First-principles data

According to r²SCAN + SOC, monoclinic HgCs2I4 (space group P2_1/m) has a valence-band spin-splitting energy of 0.00 meV, a k-linear spin-splitting coefficient of the valence band of 0.00 eV Å, an energy separation of the spin-split conduction bands of 0.00 meV and a conduction-band spin-splitting coefficient α of 0.00 eV Å.

According to HSE06, KLiZrF6 (space group P312) has a lowest zone-center optical phonon frequency (negative if imaginary) of 83.50 1/cm.

At the HSE06 level, orthorhombic AuZnF7 (space group Pmma) shows a calculated VBM–CBM gap of 3.13 eV.

At the r²SCAN+rVV10 level, orthorhombic PbRaSe2 (space group Pmm2) shows a calculated VBM–CBM gap of 1.40 eV.

At the PBEsol + SOC level, orthorhombic In3Au3Sr (space group Pmmn) shows a root-mean-square Fermi velocity of 0.68 ×10⁶ m/s, a ħω_ln of 7.5 meV, an α²F(ω)/ω-weighted RMS phonon energy of 9.9 meV, an EPC constant λ × second moment of the phonon energy ⟨ω²⟩ of 40 meV², a phonon energy at which the cumulative electron-phonon coupling λ(ω) reaches half its total of 6.7 meV and a maximum phonon energy of 20 meV.

At the r²SCAN+U level, monoclinic WLiO2 (space group C2/c) shows a ΔHf of -1.83 eV atom⁻¹.

At the r2SCAN level, orthorhombic PtPdRuTa (space group Pmmm) shows a real part of the dielectric constant at a wavelength of 633 nm of 12 and a dielectric loss factor ε″ at 633 nm wavelength of 42.

At the PBEsol+DMFT at 600 K level, GaTi3N2 (space group P63/mmc) shows a minimum of the magnetic-ion character at the VBM and at the CBM (DMFT, 0 if gapless or if the gap is set by a wide band) of 0.00 %.

At the r²SCAN+rVV10 level, K2SnBr4 (space group P21212) shows an electron effective mass m* of 0.73 m0.

At the r2SCAN level, orthorhombic Al2TaHf (space group Cmmm) shows a crystallographic density Dx of 9.829 g cm⁻³, a mean NN distance of 2.901 Å, a lattice constant a of 5.802 Å, a cell parameter along the b axis of 8.299 Å, a c of 2.901 Å and a mean bond length between the Hf site and its 12 nearest neighbours of 2.912 Å.

At the r2SCAN level, Pd2Au (space group I4/mmm) shows a product of resistivity and electron mean free path along the least favourable axis of 9.20 ×10⁻¹⁶ Ω m².

According to rMS-RPBEl, monoclinic Al2WTi2 (space group C2/m) (remark: doubtful: it includes the strain energy of another functional's geometry) has a ΔHf of -0.23 eV atom⁻¹.